Computed values

* MoCo2NiAl2 (space group I4mm): optPBE-vdW unit cell volume (Z = 4) 294.2 Å³, volume per atom 12.26 Å³
* intermetallic SrCaMn$_{2}$Bi$_{4}$ (space group P4mm, no. 99): DFT (PBE) (remark: not the ground state) unit cell volume 231.3 Å³, number of atoms in the cell 8